DFT results

formula  symmetry  method  width of hyperbolic range [eV]  mean interband ε2 from 800 to 2500 nm
Y₂CuZn₅  Cmcm  DFT-r2SCAN  0.00  55
VMo₂  Cmcm  DFT-r2SCAN  0.00  40
Mg₂PtAg  Pmmm  DFT-r2SCAN  0.00  29
BaCa2MgAu4  R-3m  DFT-r2SCAN  0.00  36
Y₃Rh₂Ir  P4/mmm  DFT-r2SCAN  0.00  41
MgZn2Ga2  I4/mmm  DFT-r2SCAN  0.43  22
La₃Pd₄Ga₂  C2/m  DFT-r2SCAN  0.00  41
Zr₂Cu  C2/m  DFT-r2SCAN  0.00  46
La₂PtAl₆  P-3m1  DFT-r2SCAN  0.00  41
Mg₃RhCu  Cmcm  DFT-r2SCAN  0.00  32
YRh₂GaGe  I4mm  DFT-r2SCAN  0.00  26
CaMgAu  P-62m  DFT-r2SCAN  0.00  35
Y₂Pt₃ZnAl₄  P-4m2  DFT-r2SCAN  0.00  36
Sr₂CaAg₂  P4/mbm  DFT-r2SCAN  0.00  39
SrCu₂Sn  R-3m  DFT-r2SCAN  0.03  18
BaPd₅Si₂  Immm  DFT-r2SCAN  0.00  29
SrAg₂ZnIn  Imm2  DFT-r2SCAN  0.00  34
Sr₂PtCu  R3m  r2SCAN+rVV10  0.00  20
Zn₃Ga  P2₁/m  DFT-r2SCAN  0.00  33
PdPt₂Bi₂  R-3m  DFT-r2SCAN  0.00  40
Ta₈Nb₃  C2/m  DFT-r2SCAN  0.00  11
Y₃AgGa₂  P4/mmm  DFT-r2SCAN  0.00  30
Au₄InGeSb₂  Fmmm  DFT-r2SCAN  0.00  36
SrRh₂Zn₉  I4₁/amd  DFT-r2SCAN  0.00  53